Crystal, Space group, Case, Functional, Remark, Result
Lu3 O6 Sc1, No. 148, -, r²SCAN, -, average Bader volume per Lu atom 12.3 Å³; average Bader volume per Sc atom 8.3 Å³; average Bader volume per O atom 14.7 Å³
Al3 Ir1 Sc2, No. 166, -, r²SCAN, -, electron occupation of the 3d subshell per scandium atom 1.8; occupied Sc 3d band center relative to the Fermi level -1.78 eV; electron occupation of the 5d subshell per iridium atom 8.2; occupied Ir 5d band center relative to the Fermi level -3.07 eV; electron occupation of the 3p subshell per aluminum atom 2.5; occupied Al 3p band center relative to the Fermi level -3.42 eV
Ag1 Mg2 Zn16, No. 160, -, r²SCAN, -, average Bader volume per Mg atom 7.2 Å³; average Bader volume per Ag atom 20.0 Å³; average Bader volume per Zn atom 16.1 Å³
Al2 Fe1 Mn1, No. 139, -, r²SCAN, -, bulk modulus 119 GPa
Ca1 Mn3 O12 V4, No. 204, -, GGA-PBEsol, -, DOS within ~0.4 eV of E_F 0.495 states/eV per atom; spin polarization around the Fermi energy 46.25 %; maximum local spin moment 3.603 Bohr magnetons
Br4 Cl2 Cs1 Li1 Sn1, No. 5, "biaxial ε_∥ = -2%, (001) plane", SG4, -, ΔE vs. the undeformed cell 2.069 meV/atom; avg. in-plane stress (+ = tension) -0.439 GPa
Fd-3m C(100) on Pcca BiGaO3(100), -, -, r2SCAN+rVV10 with HSE06 band edges, -, VBO (C relative to BiGaO₃) 1.57 eV; CBO (C relative to BiGaO₃) 3.93 eV
scheelite LuNbO₄, -, "nitrogen replacing oxygen, optimal growth conditions for forming the defect", r2SCAN with HSE06 band edges, further charges may be stable, defect formation energy at the valence band maximum (q = +3) -2.13 eV; defect formation energy at the valence band maximum (q = +2) -1.10 eV; defect formation energy at the valence band maximum (q = +1) 0.87 eV; defect formation energy at the valence band maximum (q = 0) 2.74 eV; defect formation energy at the valence band maximum (q = -1) 4.58 eV
Mn1 S6 Te2, No. 12, -, r2SCAN+rVV10, without LO-TO splitting, maximum zone-center phonon frequency (no LO-TO splitting) 363 cm^-1
Mg1 S2 Zn1, No. 115, nickel in an interstitial position, the study of a defect in HSE06 (with r2SCAN's lattice and size correction), -, "HSE06 donor ionization energy 1.08 eV; deepest defect energy level above the VBM or below the CBM, whichever is closer (DFT-HSE06) 1.08 eV"
Cu1 Ti1 Zn6, No. 123, -, r²SCAN, -, G-modulus 52.6 GPa; tensile modulus 136 GPa; lateral contraction ratio ν 0.30; density 7.53 g/cm^3; incompressibility K 111 GPa; universal elastic anisotropy index 0.91
Al3 Pd1 Si2 Zr3, No. 189, -, r²SCAN, -, position of the reflectivity dip 460 nm; R_min at the reflectivity dip 46 %